{"formula": "monoclinic Mo₂NbSe₆", "sg": "Cm", "xc": "r2SCAN+D3(BJ)-ATM", "conventional cell volume (18 atoms) [Å³]": 378.7, "volume per atom [Å³]": 21.04}
{"formula": "tetragonal GaInK₂Te₄", "sg": "I4̄", "xc": "LDA", "remark": "doubtful: it relaxed to a cell whose proportions differ from the given one's by over 8%", "cell volume [Å³]": 565.5, "number of formula units Z": 2, "volume per atom [Å³]": 35.34}
{"formula": "hexagonal CuEu", "sg": "P6₃/mmc", "xc": "PBEsol", "volume of the conventional unit cell (Z = 4) [Å³]": 207.0}
{"formula": "tetragonal Pd₃Pt₄Ti", "sg": "I4/mmm", "xc": "r²SCAN", "unit cell volume (Z = 2) [Å³]": 240.5}
{"formula": "CoNiGeSi", "sg": "Pmn21", "xc": "LDA", "cell volume V [Å³]": 95.75, "number of atoms in the cell": 8, "volume per atom [Å³]": 11.97}
{"formula": "tetragonal Co₄CrGa₃", "sg": "P4/mmm", "xc": "r²SCAN", "unit cell volume (8 atoms) [Å³]": 92.68}
{"formula": "MgIr4B4", "sg": "P42/nmc", "xc": "r²SCAN", "unit cell volume [Å³]": 207.7, "number of atoms in the cell": 18}
{"formula": "trigonal Pd₃Si₂", "sg": "P3̄m1", "xc": "SCAN", "volume of the unit cell [Å³]": 73.34, "number of atoms in the cell": 5}
{"formula": "cubic Al₂CuIr", "sg": "Fm3̄m", "xc": "PBEsol", "conventional cell volume (16 atoms) [Å³]": 212.2}
{"formula": "orthorhombic CuI₅Na₄", "sg": "Immm", "xc": "HSE06", "cell volume (Z = 2) [Å³]": 635.7, "volume per atom [Å³]": 31.79}
{"formula": "tetragonal CsPb", "sg": "P4₂/nmc", "xc": "r²SCAN", "volume of the unit cell [Å³]": 821.4, "number of formula units Z": 8}
{"formula": "monoclinic S₄Se₂Sn₂Zr", "sg": "Cm", "xc": "PET-OMat-S+D3(BJ) (machine-learned potential)", "unit cell volume [Å³]": 423.9, "number of formula units Z": 2, "volume per atom [Å³]": 23.55}
{"formula": "cubic NiPtTi₆", "sg": "Pm3̄", "xc": "HSE06", "volume of the unit cell (8 atoms) [Å³]": 122.1}
{"formula": "orthorhombic Ga₃Y₄Zn", "sg": "Imm2", "xc": "PBEsol", "unit-cell volume [Å³]": 365.5, "number of formula units Z": 2}
{"formula": "hexagonal ordered Hf₀.₅Ti₀.₅Zn₂Al", "sg": "P6̄m2", "xc": "r²SCAN", "unit-cell volume (8 atoms) [Å³]": 128.1, "volume per atom [Å³]": 16.02}
{"formula": "tetragonal Al₄Sn", "sg": "I4/m", "xc": "r²SCAN", "conventional cell volume [Å³]": 181.8, "number of atoms in the cell": 10}
{"formula": "orthorhombic Pd₅V", "sg": "Cmmm", "xc": "SevenNet-0 (machine-learned potential)", "volume of the conventional unit cell (12 atoms) [Å³]": 180.3}
{"formula": "orthorhombic GaInS₃", "sg": "Cmc2₁", "xc": "PET-OMat-S+D3(BJ) (machine-learned potential)", "unit cell volume (20 atoms) [Å³]": 443.7}
{"formula": "L12 CoNi₃", "sg": "Pm3̄m", "xc": "HSE06", "unit cell volume [Å³]": 44.26, "number of formula units Z": 1, "volume per atom [Å³]": 11.07}
{"formula": "monoclinic Al₂AsIn₂N₃", "sg": "Pm", "xc": "LDA", "unit cell volume (Z = 1) [Å³]": 120.5}
{"formula": "tetragonal FeLiRbSe₂", "sg": "I4̄m2", "xc": "r²SCAN", "cell volume [Å³]": 245.2, "number of formula units Z": 2, "volume per atom [Å³]": 24.52}
{"formula": "trigonal AlGa₂In₃N₆", "sg": "P31m", "xc": "r²SCAN", "volume of the unit cell [Å³]": 159.2, "number of atoms in the cell": 12}
{"formula": "tetragonal FrK₂NbO₄", "sg": "I4̄2m", "xc": "r²SCAN", "volume of the conventional unit cell (16 atoms) [Å³]": 351.5}
{"formula": "trigonal AlCo₃Fe₅Nb₃", "sg": "P3m1", "xc": "r²SCAN", "cell volume V [Å³]": 157.1, "number of formula units Z": 1}
{"formula": "tetragonal B₂Ir₅Mg₂Ni", "sg": "P4/mbm", "xc": "PBE", "unit cell volume [Å³]": 257.6, "number of atoms in the cell": 20, "volume per atom [Å³]": 12.88}
{"formula": "tetragonal CuNi₂Ti₅", "sg": "I4/mmm", "xc": "r²SCAN", "volume of the unit cell (Z = 2) [Å³]": 228.3}
{"formula": "orthorhombic PRbSe₆", "sg": "Pca2₁", "xc": "r²SCAN", "unit cell volume [Å³]": 978.6, "number of atoms in the cell": 32}
{"formula": "T′-La2CuO4", "sg": "I4/mmm", "xc": "r2SCAN-L", "volume of the unit cell [Å³]": 201.1, "number of atoms in the cell": 14, "volume per atom [Å³]": 14.36}
{"formula": "MoN", "sg": "P63/mmc", "xc": "PBE", "unit cell volume [Å³]": 81.19, "number of formula units Z": 4}
{"formula": "rhombohedral Mg₄Se₅Zn", "sg": "R3̄m", "xc": "LDA", "unit cell volume (hexagonal axes) [Å³]": 591.5, "number of formula units Z": 3}
{"formula": "tetragonal ordered Ge₀.₅Sn₀.₅NbC", "sg": "I4̄m2", "xc": "PET-MAD-S 1.6 (machine-learned potential)", "remark": "doubtful: it relaxed to a cell whose proportions differ from the given one's by over 8%", "unit cell volume [Å³]": 214.4, "number of atoms in the cell": 12}
{"formula": "monoclinic lithium azide", "sg": "C2/m", "xc": "r²SCAN", "conventional cell volume (Z = 2) [Å³]": 85.84}